First-principles data

Formula & Symmetry & Case & Functional & Mean N 1s core-level shift due to screening [eV] \\
\hline
LiTiN$_3$ & C2/m, #12 & element: N & DFT (r2SCAN) & 1.22 \\